Calculated properties

[r²SCAN] Ti3Ir2In3 (space group P-62m): unit cell volume = 141.3 Å³, number of atoms in the cell = 8, volume per atom = 17.66 Å³